## Fe3 Se5 Ta1 (#12)
r2SCAN+rVV10 results
net moment: 0.01 μB/formula unit

## ThOs2Ge2 (I4/mmm)
rev-vdW-DF2 results
total spin moment: 0.00 μB/formula unit

## MnFe2Si3 (Cmmm)
vdW-DF2 results
net moment per formula unit: 4.16 μB

## La2 O5 Pd2 (#84)
PBE results
net magnetic moment: 0.00 μB per formula unit

## Ir5 Mo1 Pt3 (#166)
r2SCAN results
total spin moment per formula unit: 0.00 μB

## B3 O7 Rb3 (#2)
HSE06 results
net magnetic moment per formula unit: 0.00 μB

## H6 K1 Na1 Pd2 (#225)
r2SCAN results
total magnetic moment per formula unit: 0.00 μB

## BiVF6 (Fm-3m)
PBEsol results
remark: another spin order may be lower
total spin moment: 2.0 μB/formula unit

## C2 Ca2 Cu1 K2 O8 (#69)
r2SCAN results
net magnetic moment: 0.00 μB/formula unit

## Ac4 Al1 Te3 (#221)
r2SCAN+rVV10 results
magnetic moment: 0.00 μB/formula unit

## Sc2Ni2GeTe (P-4m2)
r2SCAN results
magnetic moment: 0.00 μB per formula unit

## Br6 H1 Mo1 Tl1 (#5)
r2SCAN+U+rVV10 results
magnetic moment: 0.00 μB per formula unit

## Li7N2H (R-3m)
r2SCAN+rVV10 results
net moment: 0.00 μB per formula unit

## Na2Hf(OH)6 (R-3)
r2SCAN+rVV10 results
net magnetic moment: 0.00 μB/formula unit

## IrTe2 (P-3m1)
r2SCAN results
net magnetic moment: 0.00 μB per formula unit

## Ba1 Co2 Ga9 (#191)
r2SCAN results
net moment per formula unit: 0.00 μB